Crystal; Space group; Functional; Remark; Result
InGaAlAs3; Imm2; DFT (PBE); -; "cell volume V (12 atoms) 308.2 Å³; volume per atom 25.68 Å³"
MgZrPdZn; F-43m; MS-B86bl; -; "unit cell volume (Z = 4) 278.9 Å³; volume per atom 17.43 Å³"
Y3AgGa3Ge2; P-62m; DFT (r2SCAN); -; "cell volume V 183.7 Å³; number of atoms in the cell 9; volume per atom 20.41 Å³"
BTaO4; I41/amd; MACE-MPA-0 (machine-learned potential); -; "volume of the conventional unit cell 216.8 Å³; number of atoms in the cell 24"
Ti3MoC3N; Amm2; SevenNet-l3i5 (machine-learned potential); -; "conventional cell volume (Z = 2) 161.7 Å³; volume per atom 10.10 Å³"
Pt6In8Si; R-3; DFT (PBEsol); -; volume of the conventional unit cell (hexagonal axes, 45 atoms) 865.8 Å³
YNi3Al4O12; Im-3; DFT (r2SCAN); -; cell volume (40 atoms) 357.2 Å³
Li8Zn2Ni6O15; I4/mmm; DFT (r2SCAN); -; "unit cell volume (62 atoms) 513.4 Å³; volume per atom 8.280 Å³"
Ni5OF8; P-1; r²SCANh; -; unit cell volume (Z = 2) 307.7 Å³
Mg4ZnO5; R-3m; DFT (PBEsol); -; "cell volume (hexagonal axes) 282.4 Å³; number of formula units Z 3"
InSbTe2S; Cm; DFT (LDA); -; "unit cell volume 563.1 Å³; number of formula units Z 4; volume per atom 28.16 Å³"
HfPdFeGa; F-43m; DFT (PBEsol); not the ground state; "unit-cell volume (Z = 4) 234.4 Å³; volume per atom 14.65 Å³"
Bi2(O2)F6; P21/c; DFT (r2SCAN); -; "cell volume (Z = 2) 303.0 Å³; volume per atom 15.15 Å³"
zinc-blende AlP; -; DFT (PBEsol); -; "unit cell volume 164.2 Å³; number of atoms in the cell 8"
TiMo2In; F-43m; DFT (r2SCAN); -; "unit cell volume 269.3 Å³; number of formula units Z 4; volume per atom 16.83 Å³"
SrLaMnNbO6; Pc; r²SCAN+U; -; "unit cell volume 265.0 Å³; number of formula units Z 2"
cubic CaSiO3 perovskite; Pm-3m; SOGGA11-X; -; "unit cell volume (5 atoms) 45.73 Å³; volume per atom 9.145 Å³"
ZrTiTa2Si2; P4mm; hybrid DFT (HSE06); -; "cell volume V 103.6 Å³; number of formula units Z 1"
Ga2Al4P3As3; Pm; DFT (r2SCAN); -; "unit-cell volume 259.0 Å³; number of formula units Z 1; volume per atom 21.58 Å³"
Ag6SnF12; R-3; r²SCAN+rVV10; -; "cell volume V (hexagonal axes) 844.7 Å³; number of formula units Z 3"
FeRu5Si4; P4/mmm; DFT (r2SCAN); not the ground state; "volume of the conventional unit cell (Z = 1) 125.2 Å³; volume per atom 12.52 Å³"
BaCo2C2; I4/mmm; AM05; -; "unit-cell volume 130.6 Å³; number of atoms in the cell 10"
ordered MgSe0.5S0.5; R-3m; DFT (r2SCAN); -; volume of the conventional unit cell (hexagonal axes, 12 atoms) 228.4 Å³
FrKAg2Te2; P-3m1; PET-MAD-S 1.6 (machine-learned potential); -; volume of the unit cell (6 atoms) 213.9 Å³